Simulation summary

formula & symmetry & system & method & remark & result \\
\hline
CsLiO & Cmce & - & r²SCAN+rVV10 & - & energy above hull 25 meV/atom; cohesive energy 3.32 eV/atom; density 4.46 g/cm³ \\
Co2NiGe & I4/mmm & - & r2SCAN meta-GGA & - & energy of formation -0.02 eV/atom \\
ZnScGaSeS₂Te & P1 & - & HSE06 hybrid DFT & doubtful: it includes the strain energy of another functional's geometry & energy of mixing from ZnScGaSe3Te and ZnScGaS3Te in the P1 structure -0.379 meV/atom \\
RaCd₂Sb₂ & P3̄m1 & - & HSE06 hybrid DFT & - & calculated band gap 0.45 eV \\
RhNiAl₂ & Cmmm & - & MACE-MPA-0 (machine-learned potential) & - & bulk modulus 186 GPa \\
Sr₂Pt₃ZnSb₄ & P4̄m2 & - & GGA-PBEsol & - & density of states within about 0.2 eV of the Fermi level 0.299 states/eV per atom \\
Zn₂P₂S₆ & R3̄ & T = 300 K & r²SCAN+rVV10 & - & lattice thermal conductivity (a) 1.6 W/(m K); lattice thermal conductivity (b) 1.6 W/(m K); lattice thermal conductivity (c) 1.2 W/(m K) \\
CsErS₂ & R3̄m & - & PBEsol+SOC & - & largest spin moment on one atom 2.607 μB; largest orbital moment on one atom, in size 4.022 μB \\
C₁₀H₁₀Cl₂ & P2₁ & - & r²SCAN+rVV10 shifted to the HSE06 gap & - & refractive index at 589 nm (along b) 1.78; refractive index at 589 nm (at 25° from a) 1.80; refractive index at 589 nm (at 13° from c) 1.87 \\
KHg(CN)₂I & Cmcm & - & r²SCAN shifted to the HSE06 gap with spin–orbit coupling & - & refractive index at long wavelengths 1.90; electronic permittivity 3.62; refractive index at 589 nm 1.98; birefringence at long wavelengths 0.044; birefringence at 589 nm 0.073; Abbe number 14 \\
Na₂Be₂F₇ & C2/m & - & r2SCAN meta-GGA & - & volume 12.8 Å³/atom \\
NbPd2P2 & P-3m1 & - & PET-OMat-S (machine-learned potential) & without LO-TO splitting & top optical phonon 324 cm-1 \\
SrBiO₃ (101̄) with a KSmS₂ (101̄4) overlayer & - & - & r²SCAN+rVV10 & - & work of separation 0.982 J/m²; shortest distance across 1.68 Å; interface dipole 0.0925 eV \\
K₂AuP & Cmcm & - & HSE06 with spin–orbit coupling & - & undoped conductivity over relaxation time (900 K) 0.0020 ×10¹⁸ per Ω m s \\
MnTi₅(PO₄)₆ & P1 & - & r²SCAN+U & - & net moment 0.00 μB/atom \\
rutile GeO₂ & P4₂/mnm & +1.6% uniaxial deformation along [001] & GGA-PBEsol & - & energy relative to the unstrained cell 2.958 meV/atom; uniaxial stress, positive in tension 6.228 GPa \\